AgMgP₂O₇ (C2) by r²SCAN -> elastic constant (C46) 16.2 GPa
Ag₃Cd (Pm3̄m), on the lattice of Ag3In by r²SCAN -> mean distance to the nearest neighbour 2.962 Å, mean distance from the Cd site to its 12 nearest neighbours 2.962 Å
BaMg(SO₄)₂ (R3̄) by r²SCAN -> nearest neighbours (S–O) 1.48 Å, nearest neighbours (Mg–O) 2.08 Å, nearest neighbours (Ba–O) 2.87 Å
LaYNi₂Si₄ (Amm2) by r²SCAN -> elastic constant (C44) 84.8 GPa, elastic constant (C55) 92.0 GPa, elastic constant (C66) 67.2 GPa
β-gallium sesquioxide (C2/m), S-Li pair (S_O–Li_Ga) by HSE -> net spin moment (charge +2) 0 μB, net spin moment (charge 0) 0 μB, net spin moment (charge -2) 0 μB
La₃Ag₄In₄ (Immm) by r²SCAN -> mean Bader charge (La) 1.42 e, mean Bader charge (Ag) -0.89 e, mean Bader charge (In) -0.17 e
ordered PdAl₀.₈₇₅Ga₀.₁₂₅ (Fd3̄m), far pair by PET-OMat-S (machine-learned potential) -> interaction energy of the pair (negative for attraction) 0.019 eV
KCoFe(PO₄)₂ (P2₁/c) by r2SCAN+U -> field gradient Vzz (K) -0.88 ×10²¹ V/m², field gradient's asymmetry (K) 0.76, quadrupole coupling size (K) 1.28 MHz, highest NQR line (K) 0.698 MHz, field gradient Vzz (Co) 9.39 ×10²¹ V/m², field gradient's asymmetry (Co) 0.31